Computed values

Ag9BiIn2 (#123) by r2SCAN => interband ε2 (3 eV) 6.8, interband ε2 (5 eV) 4.1
AlGa5 (#65) by r2SCAN => interband ε2 (0.5 eV) 169, interband ε2 (0.75 eV) 79, interband ε2 (1 eV) 63, interband ε2 (1.25 eV) 53, interband ε2 (1.5 eV) 38, interband ε2 (2 eV) 15
HfMg2Zr4 (#65) by r2SCAN => interband ε2 (3 eV) 12, interband ε2 (5 eV) 5.7
CaIr4Y (#216) by r2SCAN => interband ε2 (3 eV) 9.2, interband ε2 (5 eV) 6.0
UNpFeIr (F-43m) by r2SCAN => interband ε2 (3 eV) 23, interband ε2 (5 eV) 15
As3Ba2Pt7Sc (#119) by r2SCAN => interband ε2 (3 eV) 12, interband ε2 (5 eV) 6.9
La6RuRh2Pt (R3) by r2SCAN => interband ε2 (3 eV) 16, interband ε2 (5 eV) 7.3
In4Sn (C2/m) by r2SCAN => interband ε2 (0.5 eV) 134, interband ε2 (0.75 eV) 59, interband ε2 (1 eV) 50, interband ε2 (1.25 eV) 39, interband ε2 (1.5 eV) 36, interband ε2 (2 eV) 20
Zn2In3Ga7 (P2/m) by r2SCAN => interband ε2 (3 eV) 8.7, interband ε2 (5 eV) 1.9
Al2GaHf3NiPt2 (#38) by r2SCAN => interband ε2 (3 eV) 15, interband ε2 (5 eV) 12
Ag2Se (Fm-3m) by r2SCAN => interband ε2 (0.5 eV) 7.8, interband ε2 (0.75 eV) 6.8, interband ε2 (1 eV) 7.1, interband ε2 (1.25 eV) 9.7, interband ε2 (1.5 eV) 12, interband ε2 (2 eV) 7.0
ordered SrPt3Sn0.5Si0.5 (#12) by r2SCAN => interband ε2 (3 eV) 13, interband ε2 (5 eV) 4.5
TiVW2 (#216) by r2SCAN => interband ε2 (0.5 eV) 96, interband ε2 (0.75 eV) 81, interband ε2 (1 eV) 46, interband ε2 (1.25 eV) 25, interband ε2 (1.5 eV) 21, interband ε2 (2 eV) 21
ordered YTe0.5Se0.5 (#194) by r2SCAN+rVV10 => interband ε2 (3 eV) 3.1, interband ε2 (5 eV) 6.7
Hf6In5Zn (#65) by r2SCAN => interband ε2 (3 eV) 15, interband ε2 (5 eV) 11
Al4LaRuSi2 (#123) by r2SCAN => interband ε2 (0.5 eV) 49, interband ε2 (0.75 eV) 37, interband ε2 (1 eV) 41, interband ε2 (1.25 eV) 35, interband ε2 (1.5 eV) 28, interband ε2 (2 eV) 23